DFT results

Q: What does r2SCAN+rVV10 give for monoclinic BeHg<sub>2</sub>Te<sub>3</sub> [Cc] (temperature: 300)?
A: The κ<sub>L</sub> along the highest-κ direction at 300 K (r2SCAN, BTE) is 0.76 W m⁻¹ K⁻¹, the r2SCAN-BTE orientationally averaged lattice thermal conductivity at 300 K in the isotopically pure limit is 0.67 W m⁻¹ K⁻¹, the r2SCAN BTE 4ph share of heat-carrying phonon scattering at T = 300 K is 28.0 %, the phonon MFP at 50% of cumulative κ<sub>L</sub> at 300 K from the Boltzmann transport equation with r2SCAN is 46.3 nm, the lattice thermal conductivity κ<sub>a</sub> at 300 K from r2SCAN BTE calculations is 0.66 W m⁻¹ K⁻¹ and the lattice thermal cond. κ<sub>latt</sub> ∥ b (T = 300 K, r2SCAN, Boltzmann eq.) is 0.61 W m⁻¹ K⁻¹.

Task: estimate the r2SCAN + spin-orbit coupling result for orthorhombic CuFePd<sub>4</sub> [Cmmm].
Answer: Cu orbital moment for magnetization along the a axis 0.006 μ_B and orbital moment per Cu atom (M ∥ c) 0.005 μ_B

Q: What does r2SCAN+rVV10 give for 37.8Ta<sub>2</sub>O<sub>5</sub>-42.5TiO<sub>2</sub>-19.7La<sub>2</sub>O<sub>3</sub> glass (mol%) (remark: a learned potential made the glass)?
A: The harmonic heat capacity at 500 K is 0.410 J g⁻¹ K⁻¹ and the harmonic heat capacity at 600 K is 0.424 J g⁻¹ K⁻¹.

Task: estimate the r2SCAN+rVV10 result for monoclinic Cs<sub>4</sub>O<sub>4</sub>Ru [C2/m].
Answer: magnetization M 0.00 μB per atom

Task: estimate the DFT-LDA result for trigonal Ba<sub>2</sub>Cl<sub>2</sub>Te [P-3m1].
Answer: B<sub>0</sub> 42 GPa

Q: What does r²SCAN give for MnRuRh4 [P4/mmm]?
A: The calculated energy gap is 0.00 eV.

Task: estimate the r²SCAN result for La6Mg2CoN [I4/m].
Answer: R at λ = 450 nm 47 %, R at λ = 550 nm 56 %, R at λ = 633 nm 53 % and R at λ = 650 nm 53 %

Task: estimate the PBEsol+DMFT result for LaNiO3 [R-3c] (+3% biaxial strain in the (0001) plane).
Answer: long-time d-shell moment in the paramagnet (maximum over sites) 0.598 μ_B, largest instantaneous d-shell moment m<sub>inst</sub> 1.370 μ_B and quasiparticle mass enhancement 1/Z 2.794

Task: estimate the HSE result for the tetragonal ZnSiAs<sub>2</sub> (100)/chalcopyrite MgGeP<sub>2</sub> (100) heterointerface, fit 2 (remark: not checked against measurements).
Answer: VBO (ZnSiAs<sub>2</sub> relative to MgGeP<sub>2</sub>) 0.72 eV and CBO (ZnSiAs<sub>2</sub> relative to MgGeP<sub>2</sub>) 0.33 eV

Task: estimate the r2SCAN+rVV10 result for cubic NbO (100)/H-phase Ti<sub>2</sub>AlN (0001).
Answer: work of separation 4.03 J/m2, smallest cross-interface atomic separation 2.43 Å and work function difference (NbO minus Ti<sub>2</sub>AlN) -1.41 eV

Q: What does MS0 give for a neutral O self-interstitial in triclinic Hf<sub>3</sub>OZr [P1] (30-atom simulation cell)?
A: The N(E) within ~0.4 eV of E<sub>F</sub> is 0.547 states/eV per atom.

Task: estimate the r²SCAN result for orthorhombic Ge<sub>4</sub>La<sub>3</sub>Li<sub>4</sub> [Immm].
Answer: colour parameter L* 72, CIELAB a* 2, CIELAB yellow-blue coordinate b* -5 and C* value in CIELAB color space 5

Task: estimate the HSE12s result for Pt3Mn4 [R3] (at 20 GPa) (remark: not the ground state).
Answer: calculated energy gap 0.00 eV

Q: What does r2SCAN shifted to the HSE06 gap + spin-orbit coupling give for orthorhombic Bi<sub>3</sub>GaO<sub>6</sub> [Cmc2<sub>1</sub>]?
A: The long-wavelength limit of the optical refractive index n<sub>∞</sub> is 2.39, the ion-clamped dielectric constant is 5.71, the n at 589 nm is 2.53, the static electronic birefringence is 0.058, the Δn(589 nm) is 0.064 and the Abbe number V<sub>d</sub> is 12.

Task: estimate the r²SCAN result for orthorhombic ordered Mg<sub>1.5</sub>Zn<sub>4.5</sub>Cu [Immm].
Answer: ε<sub>2</sub> at 3 eV excluding the intraband (Drude) term 11 and ε<sub>2</sub> at 5 eV excluding the intraband (Drude) term 2.6

Q: What does r²SCAN give for the (103) surface of WRu5Si4 [P4/mmm]?
A: The WF is 4.62 eV.